Simulation summary

Calculations on CdHgMg2Se4 in I-42m with r2SCAN+rVV10 yield a square root of the c-axis mean-square displacement (MSD) of Se at 298 K of 0.125 Å and an rms vibrational amplitude of selenium in a direction perpendicular to c at 298 K of 0.126 Å.
Calculations on MgMnO2 in R-3m with HSE06 yield a theoretical E_gap of 3.60 eV.
With r²SCAN, we obtain for the 99Ru Mössbauer effect in In5RuY in P4/mmm a Ru IS vs. Ru metal of -0.60 mm/s, a Ru quadrupole interaction eQV_zz of 0.09 mm/s, a zz component of the Ru electric-field-gradient tensor in its principal axis system of 1.15 ×10²¹ V/m² and an EFG asymmetry (Ru) of 0.00.
With r2SCAN+rVV10, we obtain for Ca3Ba3As2P4 in P-62m a bulk modulus B of 47 GPa.
With r²SCAN, we obtain for Mg2In2Sn in C2/c a real part ε_1 of the complex permittivity for 633 nm light of -22 and an imaginary relative permittivity (2nk) at 633 nm of 15.
With r²SCAN, we obtain for the potassium zinc phosphate(011) surface in P21 a specific surface energy of 0.64 J/m².
In experiments on unstrained HfO2 (phase not stated), the band gap is 5.6 eV. With HISS, we obtain for t-hafnium dioxide (ε_biax = +2.4% in the (100) plane, all other strains zero) a theoretical E_gap of 7.09 eV.
Calculations on Tl3ScB2O6 in P-3m1 with r2SCAN shifted to the HSE06 gap yield an ordinary refractive index at 589 nm of 2.48 and a refractive index n in the crystallographic c direction at λ = 589 nm of 2.23.
With r²SCAN, we obtain for RuLu6O12 in R-3 (absolute temperature 600 K) (remark: metallic, and in good metals electrons carry most of the heat; the lattice part leaves out scattering by electrons, so may be too high) a lattice thermal conductivity of 1.7 W/(m·K), a lattice thermal conductivity κ_pure of isotopically pure material of 1.7 W/(m·K), a lattice contribution to the thermal conductivity with 100 nm grains of 1.4 W/(m·K), a lattice contribution to the thermal diffusivity of 0.54 mm²/s, a C_V/V of 3.09 MJ/(m³ K) and a heat-capacity-weighted phonon–phonon linewidth in per cent of frequency of 5.8.
Calculations on TlZr4C3 in P63/mmc with r²SCAN yield a mean atomic volume of 15.8 A^3/atom.
With LDA, we obtain for OsAlO4 in P21/c a DOS near E_F (about ±0.4 eV) of 0.558 states/eV per atom, a near-E_F spin polarization of -10.16 % and a maximum local spin moment of 0.367 μB.
With r2SCAN+rVV10, we obtain for VRhS3 in R3c a net magnetic moment μ of 0.40 Bohr magnetons per atom.
With r2SCAN shifted to the HSE06 gap, we obtain for Li2KAsO4 in I-42m a direct optical absorption onset E_onset at 1 μm⁻¹ of 6.49 eV, a theoretical blueshift of the absorption onset from the bandgap of 0.27 eV, a direct optical absorption onset E_onset at 10 μm⁻¹ of 7.05 eV, a direct optical absorption coefficient α at λ = 589 nm of 0.00 per μm and a maximum theoretical PV efficiency for a 0.5-micrometer-thick absorber (direct absorption only) of 0.0 %.
With r2SCAN+rVV10, we obtain for K5PaSe5 in C2/m a theoretical smallest direct band-gap energy E_g,dir of 1.80 eV and a theoretical band gap with SOC of 1.58 eV.
With HSE06, we obtain for MnZrSr2O6 in Fm-3m (remark: not the ground state; without LO-TO splitting) an ω_max(Γ) of 846 1/cm.
Calculations on the PtRhScMg(110) surface in F-43m (t_film = 8.9 Å) with LDA (remark: doubtful) yield a DOS near E_F (about ±0.2 eV) of 0.384 states/eV per atom.
Calculations on Fddd TiGe2(010) on F-43m InAs(111)A with r2SCAN+rVV10 (remark: this method failed a lab check: work of separation) yield a work per unit area to separate the interface into two free surfaces of 1.31 J/m².
Calculations on Al2MoTi2 in C2/m with PBEsol yield a softest optical mode frequency at q = 0 (negative if unstable) of 151.2 1/cm, an electron-phonon coupling strength λ of 0.455 and an electron mean free path λ (300 K) of 3.632 nm.
Calculations on AlGa2P3 in Cmc21 with PBEsol yield a softest optical mode frequency at q = 0 (negative if unstable) of 79.23 1/cm, a κ_l,avg (300 K) of 47.09 W/(m·K) and an isotopically pure lattice thermal conductivity κ_pure at 300 K, averaged over x, y and z of 47.97 W/(m·K).
Calculations on Sc4SeS3 in Pm-3m with r²SCAN yield a colour parameter L* of 83, an a* of -6, a b* value of 51 and a C*_ab of 51.
With r²SCAN, we obtain for AgPbInF6 in P42nm an occupation n_4d per Ag atom of 9.9, a silver 4d band centre (filled states only, valence band top at zero) of -0.67 eV, an occupation n_6s per Pb atom of 1.9, a lead 6s band centre (filled states only, valence band top at zero) of -5.38 eV, an occupation n_6p per Pb atom of 0.6 and a lead 6p band centre (filled states only, valence band top at zero) of -4.41 eV.
Calculations on BaGe3Te4 in Pm (+0.75% biaxial strain in the (100) plane) with PBEsol yield an elastic strain energy of 0.683 meV atom⁻¹ and a half-trace of the in-plane stress tensor (compression negative) of 0.481 GPa.
With r2SCAN+rVV10, we obtain for the SnPb7Te8(311) surface in Fm-3m (terminated by a half layer of Pb over a half layer of Te, PbSn (out of Pb3Sn) and 4 Te, from the bulk band edges) a surface EA of 3.51 eV.
With r2SCAN and r2SCAN+rVV10, we obtain for alpha-platinum(IV) oxide in P63mc (remark: signs depend on the cell's orientation) an electronic term of the EO tensor element r33 of 0.95 pm/V, an electronic term of the EO tensor element r51 of 0.59 pm/V and an electronic term of the EO tensor element r13 of 0.22 pm/V.
With HSE06, we obtain for LaMnSbO6 in P312 a size of the largest magnetic moment inside any manganese atomic sphere of 2.65 μB.
With HSE03, we obtain for MoReS2Te2 in Cm (+2.4% shear strain between [001] and [010]) a DOS near E_F (about ±0.4 eV) of 0.180 states/eV per atom.
With r²SCAN, we obtain for CaYO4 in Cm a pressure coefficient of the band gap dE_g/dP of -46.5 meV/GPa, a theoretical slope of E_g versus the natural logarithm of volume of 3.77 eV, a theoretical volume deformation potential of the minimum direct band gap of 1.88 eV, a slope of ln(magnetic moment) vs. ln(volume) of 0.20 and a bulk modulus of 81.1 GPa.
Calculations on SrGdO4 in Cm with MACE-MPA-0 (machine-learned potential) yield a softest optical mode frequency at q = 0 (negative if unstable) of 93.51 1/cm.
Calculations on ZnK2GeO4 in Pca21 with r²SCAN yield an energy above hull (E_hull) of 0.0 meV atom⁻¹, a cohesive energy E_c of 4.18 eV/atom and a theoretical density of 3.84 g/cc.
Calculations on LiRb2PS4 in Fddd with r2SCAN + spin-orbit coupling yield a valence-band spin splitting of 0.00 meV, a valence-band spin-splitting coefficient α of 0.00 eV Å, a conduction-electron spin splitting of 0.00 meV and a conduction-band spin-splitting constant α of 0.00 eV Å.
Calculations on CuFeRh2O5 in P-6m2 with r2SCAN+U yield a theoretical density of 6.63 g/cc and an energy above the convex hull of competing phases of 20 meV atom⁻¹.
Calculations on Nd2O2(O2) in C2/m (at 600 K) with r²SCAN yield an upper cut-off frequency enclosing 50% of the integrated spectral thermal conductivity κ(ω) of 73 1/cm and an upper cut-off frequency enclosing 90% of the integrated spectral thermal conductivity κ(ω) of 171 1/cm.